Q: What does DFT-r2SCAN give for SrAu5Ge2 (Immm)?
A: The plasma frequency ω_p is 4.60 eV, the RMS Fermi velocity is 7.66 ×10⁵ m/s, the product of electrical resistivity ρ and carrier mean free path λ is 18.6 ×10⁻¹⁶ Ω m², the minimum plasma frequency is 4.37 eV, the largest principal value of ω_p is 4.87 eV and the ρ_0λ along the best axis is 17.5 ×10⁻¹⁶ Ω m².

Task: estimate the DFT-HSE06 result for AgCuB2S4 (I-4, #82).
Answer: calculated direct gap E_g,dir 3.069 eV and hole conductivity effective mass (directional harmonic mean) 0.753 m₀